First-principles data

Crystal & Symmetry & Method & Remark & Result \\
\hline
NaCoAs & P4/nmm & r²SCAN & - & volume of the conventional unit cell (Z = 2) 104.6 Å³; volume per atom 17.43 Å³ \\
orthorhombic Ag3TeSe4 & #31 & GGA-PBEsol & - & volume of the conventional unit cell (16 atoms) 431.1 Å³ \\
monoclinic Ba2CoB2O6 & #12 & GGA-PBEsol & not the ground state & cell volume V (22 atoms) 268.7 Å³; volume per atom 12.21 Å³ \\
Dy7As3Se6 & P-31m & r²SCAN & - & unit-cell volume 434.1 Å³; number of atoms in the cell 16 \\
orthorhombic CrCo2 & #71 & GGA-PBEsol & - & volume of the unit cell (Z = 2) 61.91 Å³ \\
cubic Mo6PtAl & #200 & PET-OMat-S (machine-learned potential) & - & cell volume V 124.3 Å³; number of atoms in the cell 8 \\
cubic Ca3GeAs & #221 & PW91 & - & conventional cell volume (Z = 1) 165.1 Å³ \\
Cu & - & GGA-PBEsol & - & cell volume (4 atoms) 45.06 Å³ \\
rhombohedral CsNaCl2 & #166 & PET-MAD-S 1.6 (machine-learned potential) & - & conventional cell volume (hexagonal axes, 12 atoms) 368.1 Å³ \\
Au3AsSe3 & R3c & GGA-PBEsol & - & conventional cell volume (hexagonal axes) 928.3 Å³; number of atoms in the cell 42; volume per atom 22.10 Å³ \\
tetragonal TiPdGe & #129 & GGA-PBEsol & - & volume of the unit cell 93.19 Å³; number of formula units Z 2 \\
monoclinic GaAl4P5 & #8 & GFN1-xTB (tight binding) & - & volume of the unit cell 432.4 Å³; number of formula units Z 2 \\
orthorhombic YRu2B2 & #70 & r²SCAN & - & conventional cell volume 570.4 Å³; number of atoms in the cell 40 \\
tetragonal KMnSb & #129 & PET-OMat-S (machine-learned potential) & - & unit cell volume (6 atoms) 185.4 Å³ \\
tetragonal LuMn2Sn2 & #139 & r²SCAN & not the ground state; doubtful & volume of the unit cell (Z = 2) 220.1 Å³ \\
monoclinic Y4CuO7 & #12 & r²SCAN & - & cell volume V (24 atoms) 309.1 Å³; volume per atom 12.88 Å³ \\
trigonal SrCaNBr & #164 & LDA & - & unit cell volume 167.8 Å³; number of formula units Z 2 \\
KNbS3 & R3m & LDA & - & unit cell volume (hexagonal axes, 15 atoms) 332.1 Å³ \\
rhombohedral Ga2AlB2Sb5 & #160 & LAK & - & cell volume (hexagonal axes, Z = 3) 776.4 Å³; volume per atom 25.88 Å³ \\
hexagonal Lu3CuS3Te2 & #189 & GGA-PBE & - & unit cell volume 327.7 Å³; number of atoms in the cell 9 \\
monoclinic FeSnS3 & #9 & r²SCAN & - & cell volume 397.2 Å³; number of formula units Z 4; volume per atom 19.86 Å³ \\
trigonal SnGeSi4 & #156 & MACE-MPA-0 (machine-learned potential) & - & conventional cell volume 139.4 Å³; number of atoms in the cell 6 \\
orthorhombic Ge5Sn & #44 & GGA-PBE & - & conventional cell volume 310.1 Å³; number of formula units Z 2 \\
tetragonal BaVSi2O6 & #87 & r²SCAN+U & - & volume of the conventional unit cell (Z = 4) 575.2 Å³ \\